GaAlNP [#156] was studied in PBEsol, where its unit cell volume equals 61.73 Å³ and its number of atoms in the cell equals 4.

FrK2At3 [#164] was studied in r2SCAN+rVV10, where its unit-cell volume equals 308.5 Å³ and its number of atoms in the cell equals 6.

Within r2SCAN+D4, 2H-tungsten diselenide is found to have a conventional cell volume (6 atoms) of 124.9 Å³ and a volume per atom of 20.82 Å³.

Sr4In6O12S [#217] was studied in PBEsol+D3(BJ), where its cell volume V equals 1008 Å³ and its number of formula units Z equals 2.